[r²SCAN+U] orthorhombic calcium vanadium oxide (CaV₂O₆) (Cmme, #67): cell volume V = 1112 Å³, number of formula units Z = 8, volume per atom = 15.45 Å³